Simulation summary

crystal  symmetry  theory  result
HoB4  P4/mbm  PBE  unit cell volume (20 atoms) 201.0 Å³
ScLaCaO₄  I4mm  LDA  unit cell volume (14 atoms) 194.9 Å³; volume per atom 13.92 Å³
Ta₃Sm₂O₈S₂  Pnnm  r2SCAN  unit cell volume 854.4 Å³; number of atoms in the cell 60
Co5S4  P-43m  r2SCAN  unit cell volume 142.6 Å³; number of formula units Z 1
VTe₂ (vanadium ditelluride)  R3m  r2SCAN+rVV10  unit cell volume (hexagonal axes) 234.4 Å³; number of formula units Z 3
Pt (platinum)  Fm3̄m  rev-vdW-DF2  unit cell volume (4 atoms) 61.91 Å³
AuCsSe₂  P4/mbm  MACE-MPA-0+D3(BJ) (machine-learned potential)  unit cell volume 258.6 Å³; number of atoms in the cell 8
Li3CuB4C4  P2/m  PBE  unit cell volume (Z = 1) 96.66 Å³
SnSc₃B₅  P6̄m2  PBEsol  unit cell volume (Z = 2) 216.0 Å³
AgZn2InTe4  I-42m  r2SCANh  unit cell volume (Z = 2) 497.9 Å³
Na₂IrO₃ (sodium iridate)  C2/m  rVV10  unit cell volume 280.1 Å³; number of formula units Z 4
Mg2SnO4  Pnma  HSE06  unit cell volume 327.6 Å³; number of formula units Z 4
zincochromite (zinc chromite)  -  vdW-DF3-opt2  unit cell volume 575.1 Å³; number of atoms in the cell 56; volume per atom 10.27 Å³
Na3VO4  I-42m  PET-MAD-S 1.6 (machine-learned potential)  unit cell volume (16 atoms) 235.3 Å³
SnMn₈  I4/mmm  PBEsol  unit cell volume 205.8 Å³; number of formula units Z 2
Ag₂S (silver(I) sulfide)  Pn3̄m  PET-OMAD-S (machine-learned potential)  unit cell volume (Z = 2) 152.0 Å³; volume per atom 25.33 Å³
ZnSnSb₂ (zinc tin antimonide)  I4̄2d  AM05  unit cell volume 501.4 Å³; number of atoms in the cell 16
Ca6Sc2Cu5Au3  I4mm  PBEsol  unit cell volume (32 atoms) 664.8 Å³; volume per atom 20.77 Å³
Li₂GeMoO₆  R3̄  LDA  unit cell volume (hexagonal axes, Z = 3) 277.6 Å³; volume per atom 9.252 Å³
C40 VSi2  P6422  PBEsol  unit cell volume 112.1 Å³; number of atoms in the cell 9; volume per atom 12.45 Å³
CdCaSi₂As₄  I4̄  r2SCAN  unit cell volume (Z = 2) 394.9 Å³
Mg₂CaP₂O₈  P3̄  PET-MAD-S 1.6 (machine-learned potential)  unit cell volume (13 atoms) 174.2 Å³
Al₄AuRu₃  P4/mmm  r2SCAN  unit cell volume (8 atoms) 110.8 Å³
ordered Zn₀.₂₅Hg₀.₇₅S₀.₅Se₀.₅  C2  HSE06  unit cell volume (16 atoms) 415.2 Å³
Al₄Mg₁₉Ba₆  R3m  r2SCAN  unit cell volume (hexagonal axes, Z = 3) 2466 Å³
Sn₇RhPb₈Te₁₆  P1  r2SCAN+rVV10  unit cell volume (32 atoms) 1042 Å³
Mg2NiSi  P63/mmc  r2SCAN  unit cell volume (Z = 2) 125.0 Å³
Zn₃Ag₃PdCo₂Sc₃  Imm2  r2SCAN  unit cell volume (24 atoms) 384.3 Å³; volume per atom 16.01 Å³
Ti3MoAl2  P-3m1  PBE  unit cell volume 193.1 Å³; number of atoms in the cell 12; volume per atom 16.09 Å³
Ga₆P₂As₃Sb  Cm  PET-MAD-S 1.6 (machine-learned potential)  unit cell volume 549.1 Å³; number of atoms in the cell 24
CaSnO₃ (calcium tin oxide)  P4mm  r2SCAN  unit cell volume (Z = 1) 65.88 Å³
NiSi2  I4/mmm  PBE  unit cell volume 77.18 Å³; number of atoms in the cell 6; volume per atom 12.86 Å³